[r2SCAN+U] tetragonal FeF5 in I41md: cell volume V = 584.2 Å³, number of atoms in the cell = 48
[GGA-PBE] orthorhombic NiPtFe2 in Pmmm: cell volume V (Z = 1) = 50.85 Å³
[revPBE+D3] hexagonal MgEu9B20O41S2 in P63/m: cell volume V = 1496 Å³, number of atoms in the cell = 146
[AM05+U] HgZn2S3 in R3m: cell volume V (hexagonal axes) = 378.2 Å³, number of atoms in the cell = 18
[DFT-LDA] trigonal Ni2YMgSi2 in P-3m1: cell volume V = 89.34 Å³, number of atoms in the cell = 6
[HSE] tetragonal ZnAgPO4 in I-4: cell volume V (Z = 2) = 202.4 Å³
[r²SCAN] HgZn3S2Te2 in R3m: cell volume V (hexagonal axes) = 609.5 Å³, number of formula units Z = 3, volume per atom = 25.40 Å³
[DFT-LDA] rock-salt CsI: cell volume V = 420.1 Å³, number of atoms in the cell = 8, volume per atom = 52.51 Å³
[MACE-MPA-0 (machine-learned potential)] orthorhombic SnSiO4 in Pmmm: cell volume V = 125.2 Å³, number of formula units Z = 2, volume per atom = 10.43 Å³
[GGA-PBE] monoclinic Pt4B3 in Cm: cell volume V = 194.7 Å³, number of atoms in the cell = 14
[HSEsol] cubic Al3GaSb4 in P-43m: cell volume V = 228.8 Å³, number of formula units Z = 1
[r²SCAN] rhombohedral Ta2ScN2 in R-3m: cell volume V (hexagonal axes) = 186.3 Å³, number of formula units Z = 3